formula & space group & method & result \\
\hline
tetragonal Zn$_2$InAl$_2$ & I4/mmm & r²SCAN & interband ε2 (3 eV) 12; interband ε2 (5 eV) 1.8 \\
monoclinic Sc$_3$CuGe$_3$ & C2/m & r²SCAN & interband ε2 (0.5 eV) 62; interband ε2 (0.75 eV) 50; interband ε2 (1 eV) 26; interband ε2 (1.25 eV) 17; interband ε2 (1.5 eV) 14; interband ε2 (2 eV) 18 \\
orthorhombic CaLa$_2$PtAl$_3$Ge$_2$ & Amm2 & r²SCAN & interband ε2 (0.5 eV) 17; interband ε2 (0.75 eV) 8.8; interband ε2 (1 eV) 16; interband ε2 (1.25 eV) 23; interband ε2 (1.5 eV) 25; interband ε2 (2 eV) 24 \\
orthorhombic Pd$_5$Bi$_2$ & Cccm & r²SCAN & interband ε2 (3 eV) 12; interband ε2 (5 eV) 6.5 \\
monoclinic Ta$_2$PtSe$_6$ & C2/m & r2SCAN+rVV10 & interband ε2 (0.5 eV) 8.7; interband ε2 (0.75 eV) 6.6; interband ε2 (1 eV) 3.7; interband ε2 (1.25 eV) 2.9; interband ε2 (1.5 eV) 4.7; interband ε2 (2 eV) 6.5 \\
Ba2Au7Zn & P-4m2 & r²SCAN & interband ε2 (0.5 eV) 41; interband ε2 (0.75 eV) 20; interband ε2 (1 eV) 32; interband ε2 (1.25 eV) 27; interband ε2 (1.5 eV) 21; interband ε2 (2 eV) 14 \\
Sc3ZnC2 & P63/mmc & r²SCAN & interband ε2 (3 eV) 7.9; interband ε2 (5 eV) 5.3 \\
orthorhombic ScHf$_2$Rh$_2$ & Cmcm & r²SCAN & interband ε2 (3 eV) 10; interband ε2 (5 eV) 12 \\
tetragonal Ta$_3$As & I$\bar{4}$ & r²SCAN & interband ε2 (0.5 eV) 84; interband ε2 (0.75 eV) 62; interband ε2 (1 eV) 46; interband ε2 (1.25 eV) 36; interband ε2 (1.5 eV) 31; interband ε2 (2 eV) 24 \\
tetragonal Pt$_6$AlGe & P4/mmm & r²SCAN & interband ε2 (3 eV) 21; interband ε2 (5 eV) 6.7 \\
cubic SrCaMgZn & F$\bar{4}$3m & r²SCAN & interband ε2 (0.5 eV) 59; interband ε2 (0.75 eV) 16; interband ε2 (1 eV) 8.0; interband ε2 (1.25 eV) 8.7; interband ε2 (1.5 eV) 11; interband ε2 (2 eV) 12 \\
Nb2Ga3Al4 & C2/m & r²SCAN & interband ε2 (3 eV) 27; interband ε2 (5 eV) 17 \\
orthorhombic Tm$_3$Cu$_4$Sn$_4$ & Immm & r²SCAN & interband ε2 (3 eV) 18; interband ε2 (5 eV) 8.5 \\
tetragonal Ta$_3$Mo & P4/nmm & r²SCAN & interband ε2 (3 eV) 18; interband ε2 (5 eV) 16 \\
tetragonal LaAu$_2$GaAl & P4/nmm & r²SCAN & interband ε2 (3 eV) 7.7; interband ε2 (5 eV) 7.4 \\
orthorhombic Sr$_3$Pd$_4$Al$_4$ & Immm & r²SCAN & interband ε2 (0.5 eV) 64; interband ε2 (0.75 eV) 32; interband ε2 (1 eV) 28; interband ε2 (1.25 eV) 29; interband ε2 (1.5 eV) 19; interband ε2 (2 eV) 12 \\
tetragonal thulium nickel borocarbide (TmNi2B2C) & I4/mmm & r²SCAN & interband ε2 (3 eV) 13; interband ε2 (5 eV) 5.4 \\
tetragonal Ba$_2$Sr & I4/mmm & r²SCAN & interband ε2 (3 eV) 2.6; interband ε2 (5 eV) 1.3 \\
Zr2Rh3Pt3 & Pmmm & r²SCAN & interband ε2 (3 eV) 30; interband ε2 (5 eV) 9.4 \\
monoclinic CaIn$_2$SnTe$_4$ & P2/m & r2SCAN+rVV10 & interband ε2 (0.5 eV) 36; interband ε2 (0.75 eV) 20; interband ε2 (1 eV) 7.8; interband ε2 (1.25 eV) 3.7; interband ε2 (1.5 eV) 4.8; interband ε2 (2 eV) 22 \\
tetragonal Sc$_2$ZrRh$_3$ & P4/mmm & r²SCAN & interband ε2 (0.5 eV) 76; interband ε2 (0.75 eV) 34; interband ε2 (1 eV) 21; interband ε2 (1.25 eV) 19; interband ε2 (1.5 eV) 16; interband ε2 (2 eV) 11 \\
tetragonal YSnBi$_2$ & P4/mmm & r2SCAN+rVV10 & interband ε2 (3 eV) 16; interband ε2 (5 eV) 7.1 \\
tetragonal ScMg & P4/nmm & r²SCAN & interband ε2 (0.5 eV) 51; interband ε2 (0.75 eV) 38; interband ε2 (1 eV) 32; interband ε2 (1.25 eV) 36; interband ε2 (1.5 eV) 29; interband ε2 (2 eV) 19 \\
hexagonal Sc$_6$CoBi$_2$ & P$\bar{6}$2m & r²SCAN & interband ε2 (3 eV) 13; interband ε2 (5 eV) 9.3 \\
tetragonal La$_2$Cu$_4$ZnGa$_3$ & P$\bar{4}$m2 & r²SCAN & interband ε2 (0.5 eV) 93; interband ε2 (0.75 eV) 48; interband ε2 (1 eV) 32; interband ε2 (1.25 eV) 26; interband ε2 (1.5 eV) 18; interband ε2 (2 eV) 12 \\
cubic ScCuZnIn & F$\bar{4}$3m & r²SCAN & interband ε2 (0.5 eV) 4.9; interband ε2 (0.75 eV) 7.1; interband ε2 (1 eV) 8.9; interband ε2 (1.25 eV) 11; interband ε2 (1.5 eV) 15; interband ε2 (2 eV) 31 \\
cubic YCu$_4$Au & F$\bar{4}$3m & r²SCAN & interband ε2 (0.5 eV) 152; interband ε2 (0.75 eV) 53; interband ε2 (1 eV) 18; interband ε2 (1.25 eV) 6.9; interband ε2 (1.5 eV) 6.5; interband ε2 (2 eV) 14 \\
Zr5SiSb2 & I4/mcm & r²SCAN & interband ε2 (3 eV) 13; interband ε2 (5 eV) 11 \\
rhombohedral Ba$_2$PdCu & R3m & r2SCAN+rVV10 & interband ε2 (0.5 eV) 20; interband ε2 (0.75 eV) 23; interband ε2 (1 eV) 15; interband ε2 (1.25 eV) 13; interband ε2 (1.5 eV) 12; interband ε2 (2 eV) 9.3 \\
orthorhombic Ca$_3$Pd$_2$Ge$_7$ & Cmmm & r²SCAN & interband ε2 (3 eV) 12; interband ε2 (5 eV) 6.3 \\
trigonal Sc$_2$MgZr$_2$ & P$\bar{3}$m1 & r²SCAN & interband ε2 (3 eV) 11; interband ε2 (5 eV) 5.6 \\
tetragonal Ti$_2$RhSi$_2$ & P4/mbm & r²SCAN & interband ε2 (3 eV) 15; interband ε2 (5 eV) 8.3 \\